Compound, Symmetry, Method, E_above_hull [meV/atom], Cohesive energy of the solid [eV per atom], Total DOS at the Fermi energy [per eV per atom], Sommerfeld constant without mass enhancement [mJ/(mol K²)], ρ [g/cm³], Formation energy E_f calculated with spin–orbit coupling (SOC) [eV per atom]
rhombohedral HfTi2Zn9, "R-3m, #166", r²SCAN, 33, 2.62, 0.37, 10.6, 8.00, -0.207